Calculated properties

- monoclinic Pt1 Ta5 (C2/m, No. 12): r²SCAN unit cell volume 209.5 Å³, number of formula units Z 2
- tetragonal Al4 Mg1 Pd5 (P4/mmm, No. 123): r²SCAN conventional cell volume 145.5 Å³, number of formula units Z 1
- hexagonal CdTe (P63mc, No. 186): r²SCAN unit-cell volume (4 atoms) 141.2 Å³
- rhombohedral F3 Li1 Mn1 (R32, No. 155): r²SCAN unit cell volume (hexagonal axes) 334.5 Å³, number of atoms in the cell 30